Simulation summary

- tetragonal Ga2SiTe in I-42d: r²SCAN+rVV10 formation energy -0.18 eV per atom
- PbxNi1−xS (x = 0.75) in Fm-3m, random alloy: r²SCAN+rVV10 (remark: The cell didn't keep the structure that is given, since its atoms lie 0.40 Å (rms) from their sites, so its values are those of a distorted form) mixing energy 118.0 meV/atom, interaction parameter 1.259 eV per shared site, density 7.01 g/cm³, volume above Vegard's law 6.0 %
- trigonal RbBiNiCl6 in P312: r²SCAN+U+rVV10 field gradient Vzz (Rb) -2.57 ×10²¹ V/m², field gradient's asymmetry (Rb) 0.00, quadrupole coupling size (Rb) 8.30 MHz, highest NQR line (Rb) 4.15 MHz, field gradient Vzz (Bi) 4.50 ×10²¹ V/m², field gradient's asymmetry (Bi) 0.00
- tetragonal La2Ni3CuSn4 in P-4m2: r2SCAN interband ε2 (0.5 eV) 52, interband ε2 (0.75 eV) 28, interband ε2 (1 eV) 20, interband ε2 (1.25 eV) 16, interband ε2 (1.5 eV) 15, interband ε2 (2 eV) 13
- tetragonal Pt4Cu in I4/mmm: BEEF-vdW density of states within about 0.2 eV of the Fermi level 1.577 states/eV per atom
- rhombohedral Sr3In(BO3)3 in R-3: r²SCAN + spin-orbit coupling valence spin splitting 0.00 meV, valence spin splitting coefficient α 0.00 eV Å, conduction spin splitting 0.00 meV, conduction spin splitting coefficient α 0.00 eV Å
- GaSb/In0.6875Al0.3125As0.75Sb0.25 heterojunction (substrate: In0.75Al0.25As(001)): HSE06 + spin-orbit coupling electron barrier from the first layer into the second -0.548 eV, hole barrier from the first layer into the second 0.541 eV, calculated first layer's gap 0.687 eV, calculated second layer's gap 0.681 eV
- monoclinic Sr2VN3 in C2/c, holes: r²SCAN + spin-orbit coupling Seebeck coefficient at 300 K (doping 1e+18 per cm³) 625 μV/K, Seebeck coefficient at 300 K (doping 1e+19 per cm³) 428 μV/K, Seebeck coefficient at 300 K (doping 1e+20 per cm³) 236 μV/K, Seebeck coefficient at 300 K (doping 1e+21 per cm³) 74 μV/K
- AgTlI2 in I4/mcm: PBEsol lowest optical phonon at the zone centre (negative if imaginary) 19.92 cm⁻¹
- tetragonal InGa2N3 in I-4m2, uniaxially strained by -1.5% along [001]: PBEsol volume 12.6 Å³ per atom
- Y5Co2Pd in I4/mcm: r2SCAN calculated band gap 0.00 eV
- tetragonal Cs4OBr2 in I4/mmm: r²SCAN+rVV10 formation energy -1.66 eV per atom
- monoclinic NaNbO2F2(10-1) slab in P2_1/c, terminated by half a plane of F, with half a plane of F and O beneath: r2SCAN outer atoms move out from slab middle (F) 0.33 Å
- triclinic TiSOCl6 in P-1, pressure: 2 GPa: HSE06+D3(BJ) calculated band gap 3.51 eV
- Hf6RhAl2 in P-62m: r2SCAN absorption of a small sphere in water (400 to 700 nm) 13 μm²/μm³, absorption of a small sphere in water (700 to 1350 nm) 5.5 μm²/μm³
- BaSc3(BO3)4 in R32: r2SCAN shear modulus 49.2 GPa, Young's modulus 132 GPa, Poisson ratio 0.34, density 3.62 g/cm³, hydrostatic bulk modulus 123 GPa, universal anisotropy index 1.4